1. Ni₂AuAgSn₄ (C2/m): MACE-MPA-0 (machine-learned potential) cell volume V 327.3 Å³, number of atoms in the cell 16, volume per atom 20.45 Å³
2. Ti₃Al₇ (C2/m): PBEsol cell volume V 311.1 Å³, number of formula units Z 2
3. ordered Sn₀.₅Ge₀.₅S₁.₇₅Se₀.₂₅ (P3m1): PBE+D3(BJ) unit cell volume (12 atoms) 255.1 Å³, volume per atom 21.26 Å³
4. CaMg₆Zn₆ (P6/mmm): r2SCAN volume of the conventional unit cell (Z = 1) 242.0 Å³, volume per atom 18.62 Å³
5. LiSrN (P42/mmc): PET-MAD-S 1.6 (machine-learned potential) conventional cell volume (6 atoms) 108.2 Å³
6. Cu₃Pt₃Te₈ (R-3m): r2SCAN+rVV10 volume of the conventional unit cell (hexagonal axes, Z = 3) 1025 Å³
7. Mg4Co (I4/m): HSE12s unit cell volume 184.7 Å³, number of formula units Z 2
8. BaAl₂O₄ (P2₁2₁2₁): r2SCAN cell volume V 416.9 Å³, number of atoms in the cell 28
9. Sn₅ZnO₆ (P4mm): r2SCAN+D3(BJ) unit cell volume (12 atoms) 205.9 Å³
10. MgSc₂Au (Fm-3m): r2SCAN volume of the conventional unit cell 327.8 Å³, number of formula units Z 4
11. TbTm₄OsTe₄ (C2/m): r2SCAN+rVV10 conventional cell volume (20 atoms) 555.4 Å³
12. Al2PAs (R3m): PET-OMat-S+D3(BJ) (machine-learned potential) cell volume V (hexagonal axes) 257.5 Å³, number of atoms in the cell 12
13. IrPt₂Cu₃ (P3m1): SevenNet-0 (machine-learned potential) unit-cell volume 83.46 Å³, number of atoms in the cell 6, volume per atom 13.91 Å³
14. Te₃SeO₈ (C2): PET-MAD-S 1.6 (machine-learned potential) conventional cell volume 353.9 Å³, number of formula units Z 2, volume per atom 14.74 Å³
15. zinc-blende CdTe: MACE-MPA-0 (machine-learned potential) volume of the conventional unit cell 294.5 Å³, number of atoms in the cell 8, volume per atom 36.82 Å³
16. Mn₃Co₄Ge (P4/mmm): SOGGA unit-cell volume (8 atoms) 89.28 Å³, volume per atom 11.16 Å³
17. perovskite KMgF₃ (Pm-3m): r2SCAN0 unit cell volume (Z = 1) 61.90 Å³
18. RaO (P63/mmc): r2SCAN unit cell volume 90.79 Å³, number of formula units Z 2, volume per atom 22.70 Å³
19. Li2CaMgBr6 (R3): PET-MAD-S 1.6 (machine-learned potential) unit-cell volume (hexagonal axes, Z = 3) 781.3 Å³
20. InTe (P-3m1): PET-MAD-S 1.6+D3(BJ) (machine-learned potential) unit-cell volume (Z = 2) 139.8 Å³
21. LiSr₂F₄ (R3m): r2SCAN volume of the unit cell (hexagonal axes) 1464 Å³, number of atoms in the cell 84
22. K₂B₄O₇ (P-1): rev-vdW-DF2 unit cell volume (52 atoms) 619.8 Å³
23. Ti₁₂Mo₂FeNi (Cmmm): PET-OMat-S (machine-learned potential) unit cell volume (32 atoms) 509.6 Å³
24. ordered MnGa₀.₅Al₀.₅ (Pmmm): PBE unit cell volume 53.24 Å³, number of atoms in the cell 4
25. MgSc₃O (Pmmm): r2SCAN+D3(BJ) unit cell volume 91.27 Å³, number of atoms in the cell 5
26. V₂NbBC₂ (P3m1): MACE-MPA-0 (machine-learned potential) unit-cell volume (Z = 1) 60.29 Å³
27. Ba₃P₂O₂S₆ (P-3m1): MACE-MPA-0 (machine-learned potential) cell volume V (13 atoms) 331.8 Å³
28. AuCu₂Ag (P4/mmm): HSE06 unit cell volume (Z = 1) 59.33 Å³, volume per atom 14.83 Å³
29. Cs₄MnSn₂O₇ (P-1): PBE+U conventional cell volume (14 atoms) 366.5 Å³, volume per atom 26.18 Å³
30. In3AlSbAs3 (R3m): r2SCAN+D3(BJ)-ATM unit cell volume (hexagonal axes) 680.4 Å³, number of formula units Z 3
31. ordered La₂Pt₃Zn₀.₅Hg₀.₅Sn₄ (I-42m): PBEsol unit cell volume 902.5 Å³, number of atoms in the cell 40
32. Pd6NiBi (P4/mmm): PBEsol unit-cell volume (8 atoms) 121.7 Å³